Calculated properties

TiSnSr2O6 [P4/mmm] / DFT (PBEsol) / conventional cell volume (Z = 1) 129.2 Å³ / volume per atom 12.92 Å³
AuLaSb2 [P4/nmm] / r2SCANh / unit cell volume 210.8 Å³ / number of formula units Z 2
Mn4La5Si4H6 [I4/mmm] / DFT (r2SCAN) / cell volume 646.4 Å³ / number of formula units Z 2 / volume per atom 17.01 Å³
full-Heusler SnHfNi2 / LAK / conventional cell volume 251.7 Å³ / number of atoms in the cell 16 / volume per atom 15.73 Å³
Ca2SbF [P4/mmm] / SevenNet-0 (machine-learned potential) / volume of the unit cell (4 atoms) 101.9 Å³
ZnCd5SSe5 [Pm] / SevenNet-l3i5 (machine-learned potential) / unit cell volume 337.6 Å³ / number of atoms in the cell 12
Mo2LaGe2C [P4/mmm] / hybrid DFT (HSE06) / volume of the conventional unit cell 100.5 Å³ / number of formula units Z 1
CsGaP2 [P21/c] / DFT (r2SCAN) / cell volume (Z = 4) 444.6 Å³ / volume per atom 27.79 Å³
hedenbergite (FeCaSi2O6) / AM05 / volume of the unit cell 444.8 Å³ / number of atoms in the cell 40
Ti2Mn3Co3O16 [Cm] / r2SCAN+U / volume of the unit cell 488.6 Å³ / number of atoms in the cell 48
ZnGaInO4 [R3m] / optPBE-vdW / unit-cell volume (hexagonal axes, 21 atoms) 256.8 Å³ / volume per atom 12.23 Å³
InSc2N3 [Immm] / hybrid DFT (HSE06) / unit cell volume (Z = 2) 141.1 Å³ / volume per atom 11.76 Å³
Ti4Zn3Hg [I4/mmm] / hybrid DFT (HSE06) / unit cell volume 262.0 Å³ / number of atoms in the cell 16
PtLa2H4O2 [Fmmm] / DFT (r2SCAN) / unit cell volume (Z = 4) 466.6 Å³
BaCO3 [R3m] / hybrid DFT (HSE06) / cell volume (hexagonal axes, Z = 3) 229.3 Å³
Al3PN4 [P3m1] / DFT (PBE) / unit-cell volume (Z = 2) 174.8 Å³ / volume per atom 10.92 Å³